At the SCAN+rVV10 level, ScMnAsO (P4/nmm) (spins up-down-up-down) (remark: doubtful: it includes the strain energy of another functional's geometry) shows an E − E(FM start) of -387.4 meV per Mn atom.